formula & space group & system & theory & result \\
\hline
ordered Hf0.5Ti0.5VGe & No. 107 & - & DFT-LDA & density of states within about 0.4 eV of the Fermi level 0.633 states/eV per atom \\
RuIr6Ga intermetallic & No. 123 & neutral missing Ru atom, 32 atoms/cell & r2SCAN+D3(BJ)+SOC & density of states within about 0.4 eV of the Fermi level 0.797 states/eV per atom \\
YScAu2Cd2 intermetallic & No. 123 & periodic 3/3 multilayer & DFT (PBEsol) & density of states within about 0.4 eV of the Fermi level 0.472 states/eV per atom \\
VMoC & P3m1 & Re substituting for Mo, 16.7% Re & r2SCAN+SOC & density of states within about 0.4 eV of the Fermi level 0.476 states/eV per atom \\
MgPd2Cu & P4/mmm & neutral Pd vacancy, 32-atom cell & r2SCAN meta-GGA & density of states within about 0.4 eV of the Fermi level 0.261 states/eV per atom \\
CoCu intermetallic & No. 156 & Ni at the Co position (site 5 of 7), dopant: Ni, 4.76% & r2SCAN meta-GGA & density of states within about 0.4 eV of the Fermi level 0.574 states/eV per atom; spin polarisation near the Fermi level -51.01 %; net spin moment of the cell 36.34 μB; largest spin moment on one atom 1.927 μB \\
Pd13Ni2 intermetallic & No. 2 & - & HISS & density of states within about 0.4 eV of the Fermi level 0.407 states/eV per atom; spin polarisation near the Fermi level -58.83 %; largest spin moment on one atom 1.597 μB \\
Nb11Os intermetallic & No. 71 & at p = 3 GPa & r2SCAN+SOC & density of states within about 0.4 eV of the Fermi level 1.058 states/eV per atom \\